Simulation summary

Calculations on CuAu-ordered CuInS₂ with DFT-r2SCAN yield a thermal pressure at 300 K (a) of 2.0 MPa/K, a thermal pressure at 300 K (b) of 2.0 MPa/K and a thermal pressure at 300 K (c) of 1.9 MPa/K.
With DFT-r2SCAN, we obtain for AgInSe₂ (space group #166) a thermal pressure at 300 K (a) of 4.3 MPa/K, a thermal pressure at 300 K (b) of 4.3 MPa/K and a thermal pressure at 300 K (c) of 4.7 MPa/K.
Calculations on MgCdGe₂P₄ (space group #82) with DFT-r2SCAN yield a thermal pressure at 300 K (a) of 1.2 MPa/K, a thermal pressure at 300 K (b) of 1.2 MPa/K and a thermal pressure at 300 K (c) of 0.96 MPa/K.
With DFT-r2SCAN, we obtain for BaCu₂O₃ (space group #65) a thermal pressure at 300 K (a) of 3.5 MPa/K, a thermal pressure at 300 K (b) of 2.3 MPa/K and a thermal pressure at 300 K (c) of 2.8 MPa/K.